Computed values

r2SCAN+U run on NiCr3(PO4)4 in Pm finished: P–O nearest-neighbor distance = 1.49 Å, Cr–O nearest-neighbor distance = 1.90 Å, Ni–O nearest-neighbor distance = 1.93 Å
r2SCAN run on MnCoNi4 in Pmmm finished: dNN(Ni–Ni) = 2.45 Å, Co–Ni nearest-neighbor distance = 2.46 Å, Mn–Ni nearest-neighbor distance = 2.52 Å
r2SCAN+U run on SrMg30CoO32 in P4/mmm finished: Mg–O nearest-neighbor distance = 1.95 Å, Co–O nearest-neighbor distance = 1.96 Å, Sr–O nearest-neighbor distance = 2.29 Å
r2SCAN+U run on KNiIrF6 in Imma finished: Ni–F nearest-neighbor distance = 1.95 Å, Ir–F nearest-neighbor distance = 2.00 Å, K–F nearest-neighbor distance = 2.76 Å
r2SCAN+U run on strontium yttrium copper oxide Sr2YCu3O6 in P4/mmm finished: Cu–O nearest-neighbor distance = 1.81 Å, Y–O nearest-neighbor distance = 2.39 Å, Sr–O nearest-neighbor distance = 2.73 Å
r2SCAN run on barium zirconium nitride BaZr4N6 in Cmcm finished: Zr–N nearest-neighbor distance = 2.05 Å, Ba–N nearest-neighbor distance = 2.65 Å
r2SCAN run on intermetallic Ca2CuAg in Amm2 finished: Cu–Ag nearest-neighbor distance = 2.64 Å, Ca–Ag nearest-neighbor distance = 3.08 Å, Ca–Cu nearest-neighbor distance = 3.09 Å
r2SCAN run on yttrium titanium iron silicide Y2TiFeSi2 in P-4m2 finished: Fe–Si nearest-neighbor distance = 2.58 Å, Ti–Si nearest-neighbor distance = 2.58 Å, Y–Si nearest-neighbor distance = 2.94 Å
r2SCAN run on Ca5CuO6 in C2/m finished: Cu–O nearest-neighbor distance = 2.06 Å, Ca–O nearest-neighbor distance = 2.30 Å
r2SCAN run on intermetallic Ca2Rh2Ga3Sn in Cm finished: Rh–Ga nearest-neighbor distance = 2.54 Å, Rh–Sn nearest-neighbor distance = 2.67 Å, Ca–Rh nearest-neighbor distance = 2.85 Å
r2SCAN run on intermetallic Nb3Mo5 in Imm2 finished: dNN(Mo–Mo) = 2.72 Å, Nb–Mo nearest-neighbor distance = 2.72 Å
r2SCAN run on Sc3Zr in P-6m2 finished: Sc–Zr nearest-neighbor distance = 3.18 Å, dNN(Sc–Sc) = 3.28 Å
r2SCAN run on intermetallic Sc3Fe in Immm finished: Sc–Fe nearest-neighbor distance = 2.61 Å
r2SCAN run on lithium hexafluorohafnate (Li2HfF6) in P-31m finished: Li–F nearest-neighbor distance = 2.00 Å, Hf–F nearest-neighbor distance = 2.01 Å
r2SCAN run on bismuth niobium oxide BiNb2O6 in C2/m finished: Nb–O nearest-neighbor distance = 1.88 Å, Bi–O nearest-neighbor distance = 2.37 Å
r2SCAN run on PdNb2O6 in C2/c finished: Nb–O nearest-neighbor distance = 1.81 Å, Pd–O nearest-neighbor distance = 2.00 Å